Simulation summary

r2SCAN+rVV10 gives Cs2Ga6Ge3Te14 [P-3m1, #164] a NN Ge–Ge separation of 2.43 angstrom, a nearest-neighbour bond length d(Ge–Te) of 2.58 angstrom, a nearest-neighbour bond length d(Ga–Te) of 2.61 angstrom and a nearest-neighbour bond length d(Cs–Te) of 4.14 angstrom. r²SCAN gives AuCoSe2 [R-3m, #166] a nearest-neighbour bond length d(Co–Se) of 2.37 angstrom and a nearest-neighbour bond length d(Au–Se) of 2.43 angstrom. r2SCAN+rVV10 gives HK3MoOS4 [Pmn21, #31] a nearest-neighbour bond length d(H–S) of 1.35 angstrom, a nearest-neighbour bond length d(Mo–O) of 1.73 angstrom, a nearest-neighbour bond length d(Mo–S) of 2.20 angstrom and a nearest-neighbour bond length d(K–O) of 2.69 angstrom. r2SCAN+rVV10 predicts that Cl5Cs3Hg [Pnma, #62] has a nearest-neighbour bond length d(Hg–Cl) of 2.46 angstrom and a nearest-neighbour bond length d(Cs–Cl) of 3.32 angstrom. r²SCAN predicts that C2Sc4SeSn [P-6m2, #187] has a nearest-neighbour bond length d(Sc–C) of 2.31 angstrom, a nearest-neighbour bond length d(Sc–Se) of 2.73 angstrom and a nearest-neighbour bond length d(Sc–Sn) of 3.18 angstrom. r2SCAN+rVV10 predicts that C16H18Br2Sn [P21, #4] has a nearest-neighbour bond length d(C–H) of 1.08 angstrom, a NN C–C separation of 1.39 angstrom, a nearest-neighbour bond length d(Sn–C) of 2.13 angstrom and a nearest-neighbour bond length d(Sn–Br) of 2.52 angstrom. r²SCAN predicts that AgGa2In2Mg5 [P4/mbm, #127] has a nearest-neighbour bond length d(Mg–Ga) of 2.75 angstrom, a nearest-neighbour bond length d(In–Ga) of 2.81 angstrom and a nearest-neighbour bond length d(Mg–Ag) of 2.83 angstrom. r2SCAN+U gives F5Fe4O3 [P-1, #2] a nearest-neighbour bond length d(Fe–O) of 1.85 angstrom and a nearest-neighbour bond length d(Fe–F) of 2.00 angstrom. r²SCAN predicts that BiLa2Rh4Sb3 [P-4m2, #115] has a nearest-neighbour bond length d(Rh–Sb) of 2.57 angstrom, a nearest-neighbour bond length d(Rh–Bi) of 2.67 angstrom and a nearest-neighbour bond length d(La–Rh) of 3.44 angstrom. r2SCAN+U gives NpCm2O6 [P-3m1] a nearest-neighbour bond length d(Np–O) of 2.08 angstrom and a closest curium–oxygen separation of 2.35 angstrom. r2SCAN+rVV10 predicts that PbRb2STe [P21/m, #11] has a nearest-neighbour bond length d(Pb–S) of 2.55 angstrom, a nearest-neighbour bond length d(Pb–Te) of 3.10 angstrom and a nearest-neighbour bond length d(Rb–S) of 3.21 angstrom. r2SCAN+rVV10 gives Bi2HfSr [R-3m, #166] a nearest-neighbour bond length d(Hf–Bi) of 3.00 angstrom and a nearest-neighbour bond length d(Sr–Bi) of 3.33 angstrom. r²SCAN predicts that AuMg6Rh5 [Cmmm, #65] has a nearest-neighbour bond length d(Mg–Rh) of 2.65 angstrom and a nearest-neighbour bond length d(Mg–Au) of 2.73 angstrom. r²SCAN gives Ag2Al3Sr2 [C2/m, #12] a nearest-neighbour bond length d(Ag–Al) of 2.62 angstrom and a nearest-neighbour bond length d(Sr–Ag) of 3.24 angstrom. r2SCAN+rVV10 predicts that BiSb11 [Cm, #8] has a NN Sb–Sb separation of 2.91 angstrom and a nearest-neighbour bond length d(Bi–Sb) of 3.00 angstrom. r2SCAN+rVV10 gives P2Se [C2/m, #12] a NN P–P separation of 2.25 angstrom and a nearest-neighbour bond length d(P–Se) of 2.30 angstrom. r²SCAN predicts that Ge3Rh4TaY2 [P-4m2, #115] has a nearest-neighbour bond length d(Rh–Ge) of 2.45 angstrom, a nearest-neighbour bond length d(Ta–Rh) of 2.54 angstrom and a nearest-neighbour bond length d(Y–Ge) of 3.12 angstrom. r2SCAN+rVV10 gives Br6HoK3 [P21/c, #14] a nearest-neighbour bond length d(Ho–Br) of 2.77 angstrom and a nearest-neighbour bond length d(K–Br) of 3.17 angstrom. r2SCAN+U predicts that AlLiMnO4 [Imma, #74] has a nearest-neighbour bond length d(Al–O) of 1.90 angstrom, a nearest-neighbour bond length d(Li–O) of 1.90 angstrom and a nearest-neighbour bond length d(Mn–O) of 1.90 angstrom. r²SCAN gives AuRh2Te4 [C2/m] a nearest-neighbour bond length d(Rh–Te) of 2.66 angstrom and a nearest-neighbour bond length d(Au–Rh) of 2.88 angstrom. r²SCAN predicts that ScMg4Cu5 [P4/mmm] has a nearest-neighbour bond length d(Mg–Cu) of 2.69 angstrom and a nearest-neighbour bond length d(Sc–Cu) of 2.77 angstrom. r²SCAN gives CuGd2Ir2 [Immm, #71] a nearest-neighbour bond length d(Ir–Cu) of 2.59 angstrom and a nearest-neighbour bond length d(Gd–Ir) of 2.88 angstrom. r²SCAN gives NaO5PtV [C2/c, #15] a nearest-neighbour bond length d(V–O) of 1.72 angstrom, a nearest-neighbour bond length d(Pt–O) of 1.97 angstrom and a nearest-neighbour bond length d(Na–O) of 2.22 angstrom. r²SCAN predicts that Mg3InGa12 [P4/mmm] has a NN Ga–Ga separation of 2.93 angstrom, a nearest-neighbour bond length d(In–Ga) of 2.93 angstrom and a nearest-neighbour bond length d(Mg–Ga) of 2.93 angstrom. r²SCAN predicts that Zr2NbRu [P4/mmm] has a nearest-neighbour bond length d(Zr–Ru) of 2.82 angstrom and a nearest-neighbour bond length d(Zr–Nb) of 3.00 angstrom. r²SCAN predicts that Al3CoIr2Zr3 [P-62m, #189] has a nearest-neighbour bond length d(Co–Al) of 2.46 angstrom, a nearest-neighbour bond length d(Ir–Al) of 2.72 angstrom and a nearest-neighbour bond length d(Zr–Ir) of 2.77 angstrom. r²SCAN gives FO2Pa [P3m1, #156] a nearest-neighbour bond length d(Pa–O) of 2.07 angstrom and a nearest-neighbour bond length d(Pa–F) of 2.38 angstrom. r2SCAN+rVV10 predicts that Ag2Br5La [C2/c, #15] has a nearest-neighbour bond length d(Ag–Br) of 2.73 angstrom and a nearest-neighbour bond length d(La–Br) of 2.91 angstrom. r²SCAN predicts that Sc2Rh5GeSi2 [P4/mbm] has a nearest-neighbour bond length d(Rh–Si) of 2.37 angstrom, a nearest-neighbour bond length d(Sc–Si) of 2.66 angstrom and a nearest-neighbour bond length d(Rh–Ge) of 2.67 angstrom. r2SCAN+rVV10 gives Li2BaI4 [I-42d] a nearest-neighbour bond length d(Li–I) of 2.76 angstrom and a nearest-neighbour bond length d(Ba–I) of 3.43 angstrom. r²SCAN gives L21 Ag2InSc a nearest-neighbour bond length d(Ag–In) of 2.92 angstrom and a nearest-neighbour bond length d(Sc–Ag) of 2.92 angstrom. r²SCAN gives ordered ScMg0.5Zn0.5Rh2 [R-3m, #166] a nearest-neighbour bond length d(Sc–Rh) of 2.64 angstrom, a nearest-neighbour bond length d(Rh–Zn) of 2.67 angstrom and a nearest-neighbour bond length d(Mg–Rh) of 2.71 angstrom.